{"formula": "Li2LaSbO4", "sg": "Imma, #74", "xc": "hybrid DFT (HSE06)", "mean shortest distance from Sb to any other atom [Å]": 1.920}